- Pb3Si in Pmma: SevenNet-l3i5 (machine-learned potential) (remark: doubtful: it relaxed to a cell whose proportions differ from the given one's by over 8%) cell volume V (Z = 2) 298.3 Å³
- ScMnRuSi2 in I-4m2, #119: r²SCAN unit cell volume (Z = 2) 153.2 Å³, volume per atom 15.32 Å³
- BaCaMgIn in F-43m, #216: r²SCAN cell volume (16 atoms) 550.9 Å³, volume per atom 34.43 Å³
- ZrAgGa in Amm2, #38: HSE12s volume of the unit cell 110.4 Å³, number of atoms in the cell 6